Simulation summary

formula; space group; case; functional; E_vac − E_F [eV]
HoRuGe; Pnma; (201) surface plane; r²SCAN; 3.65
Pt5Zn4Ga; Pmmm; (011) surface plane; r²SCAN; 5.01
CaZn2In; Pmma; (100) surface, ending in half a plane of Zn over CaZnIn; r²SCAN; 3.80
Rh2MnGa; Fm-3m; (110) surface plane, top layer Rh2MnGa, then Rh2MnGa; r²SCAN; 4.60
BaMgIn11; C2/m; (021) surface, ending in In over In and MgIn3; r²SCAN; 3.99
LaNiSb2; P4/nmm; (001) surface, ending in La over Sb; r²SCAN; 2.16
Fe6Ga2Al; C2/m; (11-2) surface plane; r²SCAN; 4.57
Pt4Zn3Al; I4/mmm; (001) surface plane; r²SCAN; 4.20
YScAuAg; F-43m; (110) surface plane, thickness t = 4.9 Å; r²SCAN; 3.35
Sc2Mn3Si; C2; (001) surface; r²SCAN; 3.82
La2Ir3Ge5; Ibam; (010) surface; r²SCAN; 3.84
Sr5Ag2Zn; I4/mcm; (110) surface, ending in Ag over Sr4Ag2; r²SCAN; 3.03